{"formula": "CuNi3Sc2Si4", "sg": "#115", "xc": "DFT (r2SCAN)", "volumetric mass density [g/cm³]": 5.28, "energy above the lowest-energy combination of other phases [meV atom⁻¹]": 1, "cohesion energy [eV/atom]": 5.19, "D(EF) [per eV per atom]": 0.47}